Computed values

Cd2GeAs4(001) on top of ScN(100) / r²SCAN+rVV10 / interface separation energy 0.54 J m-2 / minimum interfacial distance 2.42 Å / interface dipole Δ 1.15 eV
tetragonal Al5 Sc4 Ti1 (P4/mmm) / r²SCAN / plasma energy 2.79 eV / r.m.s. Fermi speed 3.98 ×10⁵ m/s / resistivity–mean free path product (ρλ) 26.7 ×10⁻¹⁶ Ω m² / minimum unscreened plasma frequency 2.35 eV / ω_p,max 2.99 eV / ρλ product along the best axis 23.6 ×10⁻¹⁶ Ω m²
orthorhombic ordered Sr2AsCl0.5Br0.5 (Imma) / r²SCAN / atomic volume 31.8 Å³ per atom
marcasite-type RuTe2 (Pnnm), Ru vacancy / r²SCAN with HSE06 band edges (remark: further charges may be stable) / structural relaxation energy after a defect of charge -1 captures an electron 0.07 eV / free-to-bound emission linewidth at 300 K (electron capture in charge state -1) 0.14 eV